Q: What does DFT (r2SCAN) give for ZnRhNb$_{2}$ (space group Pmmm, orthorhombic)?
A: The plasma frequency is 5.93 eV, the rms Fermi velocity is 6.02 ×10⁵ m/s, the resistivity times mean free path is 9.07 ×10⁻¹⁶ Ω m², the lowest plasma frequency is 5.73 eV, the highest plasma frequency is 6.10 eV and the resistivity times mean free path along best axis is 8.47 ×10⁻¹⁶ Ω m².

Q: What does DFT (r2SCAN) give for Cu$_{4}$Hf$_{3}$Ge$_{2}$ (space group P$\bar{6}$2m, hexagonal)?
A: The plasma frequency is 2.43 eV, the rms Fermi velocity is 3.20 ×10⁵ m/s, the resistivity times mean free path is 29.1 ×10⁻¹⁶ Ω m², the lowest plasma frequency is 2.42 eV, the highest plasma frequency is 2.44 eV and the resistivity times mean free path along best axis is 28.4 ×10⁻¹⁶ Ω m².

Task: estimate the DFT (r2SCAN) result for AlMnCa$_{2}$Se$_{5}$ (space group Cmc2$_{1}$, orthorhombic).
Answer: plasma frequency 1.47 eV, rms Fermi velocity 3.23 ×10⁵ m/s, resistivity times mean free path 78.1 ×10⁻¹⁶ Ω m², lowest plasma frequency 1.43 eV, highest plasma frequency 1.50 eV and resistivity times mean free path along best axis 61.9 ×10⁻¹⁶ Ω m²

Task: estimate the r2SCAN+rVV10 result for CaLa2InN (space group P4/mmm).
Answer: plasma frequency 1.81 eV, rms Fermi velocity 3.41 ×10⁵ m/s, resistivity times mean free path 54.1 ×10⁻¹⁶ Ω m², lowest plasma frequency 1.73 eV, highest plasma frequency 1.85 eV and resistivity times mean free path along best axis 52.0 ×10⁻¹⁶ Ω m²

Task: estimate the DFT (r2SCAN) result for Rh$_{6}$ZrSc$_{5}$ (space group Cmmm, orthorhombic).
Answer: plasma frequency 4.39 eV, rms Fermi velocity 4.91 ×10⁵ m/s, resistivity times mean free path 13.9 ×10⁻¹⁶ Ω m², lowest plasma frequency 4.07 eV, highest plasma frequency 4.61 eV and resistivity times mean free path along best axis 12.9 ×10⁻¹⁶ Ω m²

Q: What does DFT (r2SCAN) give for ZnRu$_{3}$La$_{3}$ (space group P2$_{1}$/m, monoclinic)?
A: The plasma frequency is 2.48 eV, the rms Fermi velocity is 2.93 ×10⁵ m/s, the resistivity times mean free path is 26.0 ×10⁻¹⁶ Ω m², the lowest plasma frequency is 2.19 eV, the highest plasma frequency is 2.90 eV and the resistivity times mean free path along best axis is 21.6 ×10⁻¹⁶ Ω m².

Q: What does DFT (r2SCAN) give for LaScPt2Cu (space group I-4m2)?
A: The plasma frequency is 3.79 eV, the rms Fermi velocity is 4.96 ×10⁵ m/s, the resistivity times mean free path is 17.6 ×10⁻¹⁶ Ω m², the lowest plasma frequency is 3.70 eV, the highest plasma frequency is 3.97 eV and the resistivity times mean free path along best axis is 15.7 ×10⁻¹⁶ Ω m².

Q: What does DFT (r2SCAN) give for Cu$_{5}$Ni$_{5}$Sr$_{2}$ (space group Pmmm, orthorhombic)?
A: The plasma frequency is 3.66 eV, the rms Fermi velocity is 3.60 ×10⁵ m/s, the resistivity times mean free path is 15.0 ×10⁻¹⁶ Ω m², the lowest plasma frequency is 3.36 eV, the highest plasma frequency is 3.85 eV and the resistivity times mean free path along best axis is 13.6 ×10⁻¹⁶ Ω m².

Q: What does r2SCAN+rVV10 give for CsRhUS3 (space group Cmcm)?
A: The plasma frequency is 1.49 eV, the rms Fermi velocity is 2.35 ×10⁵ m/s, the resistivity times mean free path is 67.9 ×10⁻¹⁶ Ω m², the lowest plasma frequency is 0.10 eV, the highest plasma frequency is 2.54 eV and the resistivity times mean free path along best axis is 23.5 ×10⁻¹⁶ Ω m².

Q: What does DFT (r2SCAN) give for Zn$_{3}$PtNi$_{2}$La$_{3}$ (space group P$\bar{6}$2m, hexagonal)?
A: The plasma frequency is 3.62 eV, the rms Fermi velocity is 3.74 ×10⁵ m/s, the resistivity times mean free path is 15.2 ×10⁻¹⁶ Ω m², the lowest plasma frequency is 3.26 eV, the highest plasma frequency is 4.26 eV and the resistivity times mean free path along best axis is 10.5 ×10⁻¹⁶ Ω m².

Task: estimate the DFT (r2SCAN) result for AgCuSr (space group P$\bar{6}$m2, hexagonal).
Answer: plasma frequency 5.24 eV, rms Fermi velocity 8.54 ×10⁵ m/s, resistivity times mean free path 15.7 ×10⁻¹⁶ Ω m², lowest plasma frequency 4.26 eV, highest plasma frequency 5.67 eV and resistivity times mean free path along best axis 13.6 ×10⁻¹⁶ Ω m²

Task: estimate the DFT (r2SCAN) result for Sc5Ge3 (space group I4/mcm).
Answer: plasma frequency 1.92 eV, rms Fermi velocity 2.03 ×10⁵ m/s, resistivity times mean free path 31.4 ×10⁻¹⁶ Ω m², lowest plasma frequency 1.69 eV, highest plasma frequency 2.02 eV and resistivity times mean free path along best axis 28.5 ×10⁻¹⁶ Ω m²

Q: What does DFT (r2SCAN) give for Ga$_{2}$Ni$_{9}$V (space group P4/mmm, tetragonal)?
A: The plasma frequency is 2.37 eV, the rms Fermi velocity is 2.07 ×10⁵ m/s, the resistivity times mean free path is 23.2 ×10⁻¹⁶ Ω m², the lowest plasma frequency is 2.12 eV, the highest plasma frequency is 2.49 eV and the resistivity times mean free path along best axis is 21.1 ×10⁻¹⁶ Ω m².

Q: What does DFT (r2SCAN) give for PtPd$_{5}$Sc$_{6}$ (space group Immm, orthorhombic)?
A: The plasma frequency is 5.64 eV, the rms Fermi velocity is 6.09 ×10⁵ m/s, the resistivity times mean free path is 9.84 ×10⁻¹⁶ Ω m², the lowest plasma frequency is 5.27 eV, the highest plasma frequency is 5.96 eV and the resistivity times mean free path along best axis is 8.98 ×10⁻¹⁶ Ω m².

Q: What does DFT (r2SCAN) give for ZnPdTi (space group P4/nmm, tetragonal)?
A: The plasma frequency is 4.97 eV, the rms Fermi velocity is 5.15 ×10⁵ m/s, the resistivity times mean free path is 11.3 ×10⁻¹⁶ Ω m², the lowest plasma frequency is 3.42 eV, the highest plasma frequency is 5.58 eV and the resistivity times mean free path along best axis is 9.33 ×10⁻¹⁶ Ω m².

Task: estimate the DFT (r2SCAN) result for Ta6Cr5Mn (space group Immm).
Answer: plasma frequency 5.62 eV, rms Fermi velocity 5.04 ×10⁵ m/s, resistivity times mean free path 8.52 ×10⁻¹⁶ Ω m², lowest plasma frequency 5.30 eV, highest plasma frequency 6.07 eV and resistivity times mean free path along best axis 7.13 ×10⁻¹⁶ Ω m²